Simulation summary

Within RPBE, the (110) surface of Co2FeGa [Fm-3m] is found to have an E<sub>ads</sub>(O) from RPBE of -0.24 eV, an E<sub>ads</sub>(N) from RPBE of -0.46 eV and a ΔE_N* − ΔE_O* (RPBE) of -0.217 eV.